DFT results

| Compound | Symmetry | Case | Method | ΔE$_{LDA}$ vs. competing-phase mixture [meV atom⁻¹] |
|---|---|---|---|---|
| CsRbAu$_{2}$ | R$\bar{3}$m, No. 166 | compare: mixture | LDA against the same mixture relaxed again | 140 |